First-principles data

| Compound | Symmetry | Method | Remark | Energy of mixing from In2NAs and Ga2NAs in the Pmc21 structure [meV/atom] |
|---|---|---|---|---|
| ordered In0.5Ga1.5NAs | Pm | DFT (PBE) | doubtful: it includes the strain energy of another functional's geometry | 39.16 |